HSE06 predicts that In2Au3Sb5 (R3m) has a unit cell volume (hexagonal axes) of 938.4 Å³ and a number of atoms in the cell of 30. r2SCAN gives Cr3Zn3C (Fd-3m) a unit cell volume of 1353 Å³ and a number of atoms in the cell of 112. PBEsol predicts that CaInCl3 (Cmcm) has a unit cell volume (20 atoms) of 545.4 Å³. r2SCAN+rVV10 predicts that KNaTeO3 (No. 146) has a unit-cell volume (hexagonal axes, Z = 3) of 309.1 Å³. r2SCAN+D4 predicts that Cs2Sb (No. 62) has a cell volume V (24 atoms) of 1170 Å³ and a volume per atom of 48.74 Å³. MACE-MPA-0 (machine-learned potential) predicts that BaSr2O3 (No. 15) has a unit-cell volume (24 atoms) of 455.1 Å³ and a volume per atom of 18.96 Å³. r2SCAN+D4 predicts that beta-indium(II) selenide (No. 194) has a cell volume V of 239.4 Å³, a number of atoms in the cell of 8 and a volume per atom of 29.92 Å³. MACE-MPA-0 (machine-learned potential) gives L12 MnPt3 (No. 221) a cell volume V of 60.66 Å³ and a number of atoms in the cell of 4.